Task: estimate the r²SCAN with HSE06 band edges result for Ag_Cd in Ag4CdSi2S7 in Cc, No. 9 (at the allowed chemical potentials that minimize its formation energy) (remark: further charges may be stable).
Answer: formation energy with Fermi level at valence band top (charge +1) 0.93 eV and formation energy with Fermi level at valence band top (charge -1) 0.76 eV

Task: estimate the r²SCAN with HSE06 band edges result for Al_Be in Ag2BeGeS4 in I-4, No. 82 (at the allowed chemical potentials that minimize its formation energy).
Answer: formation energy with Fermi level at valence band top (charge +1) -0.92 eV, formation energy with Fermi level at valence band top (charge -1) 3.69 eV, formation energy with Fermi level at valence band top (charge -2) 6.43 eV and formation energy with Fermi level at valence band top (charge -3) 9.12 eV

Task: estimate the r²SCAN with HSE06 band edges result for Li_i in quartz (silica) in P3_221, No. 154 (at the allowed chemical potentials that minimize its formation energy) (remark: further charges may be stable).
Answer: formation energy with Fermi level at valence band top (charge +1) -4.28 eV

Q: What does r²SCAN with HSE06 band edges give for F_O in Sr5Ga6O14 in P2_1/c, No. 14 (Wyckoff site 4e at 0.11, 0.72, 0.91, growth conditions giving the lowest defect formation energy)?
A: The formation energy with Fermi level at valence band top (charge +1) is -1.98 eV and the formation energy with Fermi level at valence band top (charge -1) is 6.30 eV.

Task: estimate the r²SCAN with HSE06 band edges result for N on O's site in SrGa2Si2O8 in P21/c (site 4e at 0.27 0.64 0.01, in the growth that favours it most).
Answer: formation energy with Fermi level at valence band top (charge +2) 1.26 eV, formation energy with Fermi level at valence band top (charge +1) 1.84 eV, formation energy with Fermi level at valence band top (charge 0) 2.56 eV and formation energy with Fermi level at valence band top (charge -1) 5.65 eV

Q: What does r²SCAN with HSE06 band edges give for Rb vacancy in RbAlSiO4 in Pna21 (in the growth that favours it most) (remark: further charges may be stable)?
A: The formation energy with Fermi level at valence band top (charge 0) is 1.97 eV and the formation energy with Fermi level at valence band top (charge -1) is 3.49 eV.

Task: estimate the r²SCAN+rVV10 with HSE06 band edges result for F_Se in 2H-molybdenum diselenide (at the allowed chemical potentials that minimize its formation energy).
Answer: formation energy with Fermi level at valence band top (charge +1) 0.80 eV, formation energy with Fermi level at valence band top (charge 0) 1.55 eV and formation energy with Fermi level at valence band top (charge -1) 2.91 eV

Q: What does r²SCAN with HSE06 band edges give for Pb_Bi in Bi2Al4O9 in Pbam, No. 55 (at the allowed chemical potentials that minimize its formation energy)?
A: The formation energy with Fermi level at valence band top (charge 0) is 1.10 eV and the formation energy with Fermi level at valence band top (charge -1) is 2.37 eV.

Task: estimate the r²SCAN with HSE06 band edges result for Mg_Be in Be2PN3 in Cmc2_1, No. 36 (at the allowed chemical potentials that minimize its formation energy) (remark: further charges may be stable).
Answer: formation energy with Fermi level at valence band top (charge +1) 0.85 eV and formation energy with Fermi level at valence band top (charge 0) 1.19 eV

Q: What does r²SCAN+rVV10 with HSE06 band edges give for O_Se in cristobalite-like germanium diselenide in I-42d, No. 122 (at the allowed chemical potentials that minimize its formation energy)?
A: The formation energy with Fermi level at valence band top (charge 0) is 0.71 eV and the formation energy with Fermi level at valence band top (charge -2) is 4.94 eV.

Q: What does r²SCAN+rVV10 with HSE06 band edges give for O vacancy in Te2SO7 in Pmn21 (site 2a at 0 0.06 0.09, in the growth that favours it most) (remark: further charges may be stable; The perfect crystal gains by a distortion that a defect or a carrier set off in another calculation, so it is probably unstable at 0 K, and these numbers are for the undistorted form)?
A: The formation energy with Fermi level at valence band top (charge +2) is -2.28 eV, the formation energy with Fermi level at valence band top (charge +1) is -0.24 eV and the formation energy with Fermi level at valence band top (charge 0) is 1.19 eV.

Task: estimate the r²SCAN with HSE06 band edges result for Al_Zn in Ca2ZnO3 in Cmc2_1, No. 36 (at the allowed chemical potentials that minimize its formation energy).
Answer: formation energy with Fermi level at valence band top (charge +1) -2.77 eV, formation energy with Fermi level at valence band top (charge 0) 1.23 eV and formation energy with Fermi level at valence band top (charge -1) 5.85 eV

Q: What does r²SCAN with HSE06 band edges give for Zn_Cu in CuZn2AlS4 in I-42m, No. 121 (at the allowed chemical potentials that minimize its formation energy) (remark: further charges may be stable)?
A: The formation energy with Fermi level at valence band top (charge +1) is -1.13 eV and the formation energy with Fermi level at valence band top (charge -1) is 4.87 eV.

Task: estimate the r²SCAN+rVV10 with HSE06 band edges result for V_Cs in Cs2Te3 in Cmc2_1, No. 36 (4a site at x = 0, y = 0.08, z = 0, growth conditions giving the lowest defect formation energy).
Answer: formation energy with Fermi level at valence band top (charge +2) 1.14 eV, formation energy with Fermi level at valence band top (charge +1) 0.94 eV, formation energy with Fermi level at valence band top (charge 0) 1.16 eV and formation energy with Fermi level at valence band top (charge -1) 1.57 eV

Task: estimate the r²SCAN+rVV10 with HSE06 band edges result for Mn_Mg in MgCd2ZnTe4 in I-4, No. 82 (at the allowed chemical potentials that minimize its formation energy).
Answer: formation energy with Fermi level at valence band top (charge -1) 2.72 eV

Q: What does r²SCAN+rVV10 with HSE06 band edges give for H_i in α-gallium germanium telluride (at the allowed chemical potentials that minimize its formation energy)?
A: The formation energy with Fermi level at valence band top (charge +1) is 1.72 eV and the formation energy with Fermi level at valence band top (charge -1) is 2.06 eV.

Task: estimate the r²SCAN+rVV10 with HSE06 band edges result for Se on Si's site in SiSe2 in I4/mcm (in the growth that favours it most) (remark: further charges may be stable).
Answer: formation energy with Fermi level at valence band top (charge 0) 1.65 eV, formation energy with Fermi level at valence band top (charge -1) 3.29 eV and formation energy with Fermi level at valence band top (charge -2) 5.44 eV

Q: What does r²SCAN with HSE06 band edges give for Si_i in X1-lanthanum oxyorthosilicate (at the allowed chemical potentials that minimize its formation energy) (remark: further charges may be stable)?
A: The formation energy with Fermi level at valence band top (charge +4) is -10.72 eV, the formation energy with Fermi level at valence band top (charge +3) is -6.27 eV, the formation energy with Fermi level at valence band top (charge +2) is -3.65 eV, the formation energy with Fermi level at valence band top (charge +1) is 0.45 eV, the formation energy with Fermi level at valence band top (charge 0) is 4.43 eV and the formation energy with Fermi level at valence band top (charge -1) is 8.91 eV.

Q: What does r²SCAN with HSE06 band edges give for Mg on Al's site in AgCuAl2S4 in I-42m (in the growth that favours it most)?
A: The formation energy with Fermi level at valence band top (charge 0) is 0.77 eV and the formation energy with Fermi level at valence band top (charge -1) is 1.01 eV.

Q: What does r²SCAN with HSE06 band edges give for V_O in Cu2InGaO4 in P-3m1, No. 164 (Wyckoff position 2d (1/3, 2/3, 0.1), most favorable growth conditions for the defect) (remark: further charges may be stable)?
A: The formation energy with Fermi level at valence band top (charge 0) is 2.44 eV.

Q: What does r²SCAN+rVV10 with HSE06 band edges give for Li_Cd in MgHg2CdTe4 in I-42m, No. 121 (at the allowed chemical potentials that minimize its formation energy)?
A: The formation energy with Fermi level at valence band top (charge +1) is 0.87 eV, the formation energy with Fermi level at valence band top (charge 0) is 0.85 eV and the formation energy with Fermi level at valence band top (charge -1) is 0.87 eV.

Q: What does r²SCAN with HSE06 band edges give for Dy_Rb in Rb2SbB3O8 in P2_1/c, No. 14 (Wyckoff site 4e at 0.21, 0.1, 0.42, growth conditions giving the lowest defect formation energy) (remark: further charges may be stable)?
A: The formation energy with Fermi level at valence band top (charge +2) is -3.00 eV, the formation energy with Fermi level at valence band top (charge +1) is 0.30 eV and the formation energy with Fermi level at valence band top (charge 0) is 2.77 eV.

Q: What does r²SCAN with HSE06 band edges give for N_O in orthorhombic perovskite barium titanate (Wyckoff site 4e at 0.5, 0.24, 0.27, growth conditions giving the lowest defect formation energy) (remark: By its imaginary polar vibration the perfect crystal would distort at 0 K, and these numbers are for the undistorted form)?
A: The formation energy with Fermi level at valence band top (charge 0) is 2.09 eV and the formation energy with Fermi level at valence band top (charge -1) is 3.69 eV.

Task: estimate the r²SCAN+rVV10 with HSE06 band edges result for In_Ge in AgInGeTe4 in I-4, No. 82 (at the allowed chemical potentials that minimize its formation energy).
Answer: formation energy with Fermi level at valence band top (charge 0) 0.86 eV and formation energy with Fermi level at valence band top (charge -1) 0.89 eV

Task: estimate the r²SCAN+rVV10 with HSE06 band edges result for Tb on In's site in In2GeSe in I-42d (in the growth that favours it most) (remark: further charges may be stable).
Answer: formation energy with Fermi level at valence band top (charge +2) 2.22 eV and formation energy with Fermi level at valence band top (charge 0) 2.26 eV

Task: estimate the r²SCAN+rVV10 with HSE06 band edges result for V_O in C10H6N2O4 in P-1, No. 2 (Wyckoff 2i, x = 0.29, y = 0.43, z = 0.92, at equilibrium with the decomposition phases) (remark: Its formation energy is below zero at every Fermi level, so either the crystal takes up this defect in bulk, or a competing phase that would limit it isn't listed).
Answer: formation energy with Fermi level at valence band top (charge +1) -0.91 eV and formation energy with Fermi level at valence band top (charge 0) -0.45 eV

Q: What does r²SCAN with HSE06 band edges give for Cd_C in 4H-silicon carbide (2b position, (x, y, z) = (1/3, 2/3, 0.44), growth chemical potentials giving the defect its lowest E_form) (remark: further charges may be stable)?
A: The formation energy with Fermi level at valence band top (charge -2) is 15.45 eV.

Task: estimate the r²SCAN+rVV10 with HSE06 band edges result for S on Ge's site in GeSiS3 in P21/c (in the growth that favours it most) (remark: further charges may be stable).
Answer: formation energy with Fermi level at valence band top (charge -4) 8.40 eV

Task: estimate the r²SCAN+rVV10 with HSE06 band edges result for N_Se in Cu2CdSnTeSe3 in Cm, No. 8 (2a site at x = 0.88, y = 0, z = 0.77, growth conditions giving the lowest defect formation energy).
Answer: formation energy with Fermi level at valence band top (charge 0) 3.08 eV and formation energy with Fermi level at valence band top (charge -1) 3.11 eV

Task: estimate the r²SCAN with HSE06 band edges result for V_O in CaSc2TiO6 in R3, No. 146 (9b (0.08 0.71 0.28), allowed μ_i giving the lowest defect E_form) (remark: further charges may be stable).
Answer: formation energy with Fermi level at valence band top (charge +2) -6.31 eV, formation energy with Fermi level at valence band top (charge +1) -2.82 eV and formation energy with Fermi level at valence band top (charge 0) 1.28 eV

Q: What does r²SCAN with HSE06 band edges give for Sm replacing Cu in Cu2GaBS4 in I-4 (2c site at fractional coordinates (0, 0.5, 0.25), growth optimized for forming this defect) (remark: further charges may be stable)?
A: The formation energy with Fermi level at valence band top (charge +2) is 1.54 eV, the formation energy with Fermi level at valence band top (charge +1) is 3.21 eV, the formation energy with Fermi level at valence band top (charge 0) is 4.86 eV, the formation energy with Fermi level at valence band top (charge -1) is 7.35 eV, the formation energy with Fermi level at valence band top (charge -2) is 9.69 eV and the formation energy with Fermi level at valence band top (charge -3) is 12.51 eV.

Task: estimate the r²SCAN with HSE06 band edges result for As_Si in Zn2GeSiP4 in I-4, No. 82 (at the allowed chemical potentials that minimize its formation energy).
Answer: formation energy with Fermi level at valence band top (charge +1) 0.15 eV, formation energy with Fermi level at valence band top (charge 0) 1.54 eV and formation energy with Fermi level at valence band top (charge -1) 3.34 eV